Within r²SCAN, Pd4Eu3Si4 in Immm is found to have a shear modulus of 40 GPa and a Young's modulus of 106 GPa.